Q: What does r2SCAN give for BaLa12Sn2TcO24 (R-3)?
A: The volume of the unit cell (hexagonal axes) is 2063 Å³ and the number of atoms in the cell is 120.